{"formula": "SnIn2AuBa", "sg": "Imm2", "xc": "r2SCAN", "conventional cell volume (Z = 2) [Å³]": 280.9}
{"formula": "ZrLi2Cl6", "sg": "R-3", "xc": "r²SCAN+rVV10", "conventional cell volume (hexagonal axes, 27 atoms) [Å³]": 602.6, "volume per atom [Å³]": 22.32}
{"formula": "AgCu2Y3", "sg": "P4/mmm", "xc": "r2SCAN", "conventional cell volume (6 atoms) [Å³]": 130.6, "volume per atom [Å³]": 21.76}
{"formula": "ScKO2", "sg": "R-3m", "xc": "r2SCAN", "conventional cell volume (hexagonal axes) [Å³]": 163.8, "number of atoms in the cell": 12}